Calculated properties

WC gives orthorhombic Mn2CoSn3 (No. 65) (remark: doubtful: the result may owe much to the strain of another method's geometry) a total spin moment of 5.71 μB per formula unit.

r2SCAN predicts that NdTaO4 (I-4) (remark: 4f moments left out) has a total spin moment of 0.00 μB per formula unit.